Calculated properties

At the r2SCAN+rVV10 with HSE06 band edges level, sulfur-site nitrogen in 1T-ZrS$_{2}$ (at the chemical potential limit most favorable to the defect) shows a defect formation energy ΔH$_{D}$,q (q = +1, E$_{F}$ = E$_{V}$) of 2.17 eV, a defect formation energy ΔH$_{D}$,q (q = 0, E$_{F}$ = E$_{V}$) of 2.00 eV and a defect formation energy ΔH$_{D}$,q (q = -1, E$_{F}$ = E$_{V}$) of 2.03 eV.

At the DFT (r2SCAN) level, Sr3TbRhO6 (R-3c) (at 300 K) shows a lattice thermal conductivity along the a axis within a single 100 nm grain of 3.0 W/(m K), a κ$_{L}$ ∥ b (within one 100 nm grain) of 3.0 W/(m K) and a grain-interior phonon thermal conductivity parallel to c at 100 nm grain size of 5.2 W/(m K).

According to r2SCAN with HSE06 band edges, an oxygen-site vacancy in ordered PbZr$_{0.75}$Ti$_{0.25}$O$_{3}$ (P1, #1) (Wyckoff position 1a (0.5, 0.91, 0.01)) (remark: further charges may be stable) has a (2+/0) transition level above the valence band of 2.86 eV and a (2+/0) transition level below the conduction band of 1.11 eV.

At the DFT (r2SCAN) level, La15In4Ga (P4/mmm) shows a mean Bader effective charge Q$_{B}$ of La of 0.57 e, a mean Bader effective charge Q$_{B}$ of In of -1.72 e and a mean Bader effective charge Q$_{B}$ of Ga of -1.68 e.

At the DFT (r2SCAN) level, LaRhAl (Pnma, #62) shows an average Bader volume of La of 22.0 Å³, an average Bader volume of Rh of 28.2 Å³ and an average Bader volume of Al of 12.6 Å³.

At the DFT (r2SCAN) level, La$_{2}$Ni$_{4}$ZnP$_{3}$ (P$\bar{4}$m2, #115) shows an optical absorption per unit volume of a small spherical particle in water between 400 and 700 nm of 17 μm²/μm³ and an optical absorption per unit volume of a small spherical particle in water between 700 and 1350 nm of 7.7 μm²/μm³.

At the r2SCAN+rVV10 level, C$_{30}$H$_{30}$N$_{2}$O$_{16}$Y$_{2}$ (P$\bar{1}$, #2) shows a zz component of the N electric-field-gradient tensor in its principal axis system of -7.27 ×10²¹ V/m², a quadrupole asymmetry parameter for nitrogen of 0.11, a magnitude of the N quadrupole coupling constant of 3.60 MHz, a highest zero-field quadrupole resonance frequency of the N nuclei of 2.80 MHz, a zz component of the Y electric-field-gradient tensor in its principal axis system of 3.87 ×10²¹ V/m² and a quadrupole asymmetry parameter for yttrium of 0.67.

At the r2SCAN+rVV10 level, La$_{2}$SbTe (R$\bar{3}$m, #166) shows a compression modulus of 59 GPa.

At the DFT (r2SCAN) level, LaZn$_{2}$Al (Cmcm, #63) shows a N(E$_{F}$) of 0.28 per eV per atom.

At the DFT (r2SCAN) level, HfGa2-type TiAl$_{2}$ shows an averaged Ti self-IFC of 168 N/m and an averaged Al self-IFC of 132 N/m.

According to DFT (r2SCAN), the (10$\bar{1}$1) surface of Zr$_{5}$C$_{3}$N$_{2}$ (R$\bar{3}$m, #166) (half a layer of Zr termination above N, Zr and C) has a WF of 2.99 eV.

According to hybrid DFT (HSE06), KTeOF$_{3}$ (P2$_{1}$, #4) has a theoretical band gap of 5.92 eV.